| crystal | space group | system | method | result | observed |
|---|---|---|---|---|---|
| Mg₅HfPt₆ | #65 | - | r2SCAN meta-GGA | cohesive energy 5.05 eV/atom; states at Fermi level 0.23 per eV per atom; unenhanced Sommerfeld coefficient 6.5 mJ/(mol K²); density 12.74 g/cm³; formation energy with spin-orbit coupling -0.933 eV/atom | - |
| LaAgSi | P63/mmc | - | r2SCAN meta-GGA | energy above hull 0.0 meV/atom; cohesive energy 4.45 eV/atom; states at Fermi level 0.15 per eV per atom; unenhanced Sommerfeld coefficient 1.05 mJ/(mol K²); density 6.43 g/cm³ | - |
| Ag₄Co | #72 | -0.75% uniaxial strain along [100] | PBEsol+DMFT | electronic heat capacity coefficient γ 99.00 mJ/(mol K²) | - |
| ScTi₃N₄ | #166 | double counting: fixed, bands: pbesol, kelvin: 600 | PBEsol+DMFT at 600 K with a fixed double counting | magnetic ions' share of the states at the poorer edge of the gap by DMFT, taken as 0 if there is no gap or a wide band sets it 0.00 %; electronic heat capacity coefficient by DMFT 8.8 mJ/(mol K²) | - |
| SrFe₂Al₉ | #191 | - | r2SCAN meta-GGA | energy above hull 0.0 meV/atom; cohesive energy 3.87 eV/atom; states at Fermi level 0.39 per eV per atom; unenhanced Sommerfeld coefficient 11.0 mJ/(mol K²); density 3.46 g/cm³ | - |
| chromium(III) selenide (Cr2Se3) | #2 | - | r2SCAN meta-GGA | energy above hull 12 meV/atom; cohesive energy 3.73 eV/atom; states at Fermi level 0.15 per eV per atom; unenhanced Sommerfeld coefficient 1.80 mJ/(mol K²); density 5.56 g/cm³ | Cr2Se3 (M (monoclinic, I2/m), C2/m): density = 5.84 g/cm³ (X-ray density); Cr2Se3 (phase not stated): cohesive energy = 3.47 eV per atom (heats of formation) |
| TaNbSn | I4mm | - | PBEsol+DMFT | electronic heat capacity coefficient γ 3.471 mJ/(mol K²) | - |
| Ti3WMo2B4 | Amm2 | - | PBEsol+DMFT at 600 K with a fixed double counting | magnetic ions' share of the states at the poorer edge of the gap by DMFT, taken as 0 if there is no gap or a wide band sets it 0.00 %; electronic heat capacity coefficient by DMFT 9.39 mJ/(mol K²) | - |